With PET-OMat-S (machine-learned potential), we obtain for wurtzite magnesium selenide in P6_3mc a directionally averaged lattice thermal conductivity κ_L at room temperature of 18.66 W m⁻¹ K⁻¹, a κ_lat ⊥ c at room temperature of 17.72 W m⁻¹ K⁻¹, a lattice thermal conductivity in the c direction at room temperature of 20.54 W m⁻¹ K⁻¹ and a Tr(κ_L)/3 at room temperature with zero isotopic mass variance of 20.05 W m⁻¹ K⁻¹.